{"compound": "CaCu2O4", "space_group": "I41/a", "method": "r2SCAN+U", "cell volume (28 atoms) [Å³]": 306.0}
{"compound": "BaSr5O6", "space_group": "C2/m", "method": "r²SCAN", "cell volume [Å³]": 428.4, "number of atoms in the cell": 24}
{"compound": "Ti3Pt3GeSi2", "space_group": "P-62m", "method": "GGA-PBE", "cell volume [Å³]": 139.1, "number of atoms in the cell": 9}
{"compound": "ordered CaCuAs0.5Sb0.5", "space_group": "P-6m2", "method": "r²SCAN", "cell volume (6 atoms) [Å³]": 130.3, "volume per atom [Å³]": 21.72}
{"compound": "Ac2CdBr8", "space_group": "C2/m", "method": "r2SCAN+rVV10", "cell volume [Å³]": 723.8, "number of formula units Z": 2}
{"compound": "Cd3SeC3", "space_group": "P-6m2", "method": "HISS", "cell volume [Å³]": 114.9, "number of formula units Z": 1}
{"compound": "Sc6Al2CO", "space_group": "Fm-3m", "method": "r²SCAN", "cell volume [Å³]": 697.6, "number of formula units Z": 4}
{"compound": "FeIr", "space_group": "P-6m2", "method": "r²SCAN", "cell volume [Å³]": 26.48, "number of formula units Z": 1}
{"compound": "KHI2", "space_group": "R-3m", "method": "PET-OMat-S+D3(BJ) (machine-learned potential)", "cell volume (hexagonal axes) [Å³]": 534.0, "number of formula units Z": 3}
{"compound": "Li2PtAl", "space_group": "F-43m", "method": "OFR2", "cell volume [Å³]": 217.0, "number of formula units Z": 4, "volume per atom [Å³]": 13.56}
{"compound": "ScInN2", "space_group": "P4/mmm", "method": "SCAN", "cell volume [Å³]": 48.13, "number of formula units Z": 1, "volume per atom [Å³]": 12.03}
{"compound": "Pb2HgWO6", "space_group": "P-1", "method": "r²SCAN", "cell volume [Å³]": 343.2, "number of formula units Z": 2}